The (100) surface of Heusler ScPd2In (outermost layer a half layer of Pd, subsurface ScIn) was studied in r2SCAN meta-GGA, where its E_vac − EF equals 4.28 eV.